Calculated properties

## β-Y2NCl3 (C2/m)
r2SCAN results
C46: 4.0 GPa

## Zr2Sc3N4 (C2/m)
r2SCAN results
C44: 138 GPa
C55: 127 GPa
C66: 105 GPa
C15: 24.9 GPa
C25: 1.2 GPa
C35: 14.8 GPa

## CrCaBaF7 (P2/c)
r2SCAN+U results
C11: 99.0 GPa
C12: 48.2 GPa
C13: 43.3 GPa
C22: 93.4 GPa
C23: 41.2 GPa
C33: 131 GPa

## Y4N2Se2S (C2/m)
r2SCAN results
C44: 49.3 GPa
C55: 26.4 GPa
C66: 59.7 GPa
C15: -16.1 GPa
C25: -8.9 GPa
C35: -3.8 GPa

## Gd-123 (Cu3GdBa2O7)
r2SCAN results
C11: 234 GPa
C12: 123 GPa
C13: 69.8 GPa
C22: 262 GPa
C23: 66.3 GPa
C33: 168 GPa

## Al5Au3Sr2 (Ibam)
r2SCAN results
C11: 118 GPa
C12: 62.8 GPa
C13: 61.8 GPa
C22: 105 GPa
C23: 52.0 GPa
C33: 112 GPa

## Na2Cu2P2O7F2 (C2/c)
r2SCAN results
C46: -2.6 GPa

## C28H32O4S2 (P-1)
r2SCAN+rVV10 results
C44: 7.4 GPa
C55: 9.3 GPa
C66: 9.5 GPa
C14: -0.3 GPa
C15: 2.4 GPa
C16: -1.0 GPa

## Pd5Se8 (F-43m)
r2SCAN results
C11: 75.0 GPa
C12: 56.3 GPa
C44: 18.6 GPa

## NbAgAu2 (P4/mmm)
r2SCAN results
C11: 197 GPa
C12: 114 GPa
C13: 133 GPa
C33: 190 GPa
C44: 63.3 GPa
C66: 30.3 GPa

## Sn6NiBa (R-3m)
r2SCAN results
C11: 101 GPa
C12: 32.6 GPa
C13: 34.9 GPa
C33: 82.9 GPa
C44: 21.9 GPa
C14: 18.0 GPa

## Cu3Pd4Zr2 (C2/m)
r2SCAN results
C11: 251 GPa
C12: 141 GPa
C13: 120 GPa
C22: 207 GPa
C23: 151 GPa
C33: 218 GPa

## Y3HfZr2N6 (C2/m)
r2SCAN results
C46: 14.6 GPa

## EuPo (Fm-3m)
r2SCAN+rVV10 results
C11: 91.2 GPa
C12: 4.9 GPa
C44: 14.7 GPa

## Al2Cu3Ba (Cmcm)
r2SCAN results
C44: 53.6 GPa
C55: 30.4 GPa
C66: 28.7 GPa

## Ir2RhW (Ama2)
r2SCAN results
C11: 671 GPa
C12: 220 GPa
C13: 226 GPa
C22: 626 GPa
C23: 213 GPa
C33: 619 GPa